formula & space group & functional & resistivity–mean free path product along the worst axis [×10⁻¹⁶ Ω m²] \\
\hline
Sn$_2$Cu$_2$Mg$_2$Ca & #166 & r2SCAN meta-GGA & 33.7 \\